DFT results

1. Ni7PdSi8 (P-1), neutral Ni vacancy (V_Ni), 2i, frac. coords. 0.47 0.16 0.62, μ_Ni at the Ni-rich limit: r²SCAN unrelaxed E_form 2.33 eV, total magnetic moment change ΔM 0.0 μ_B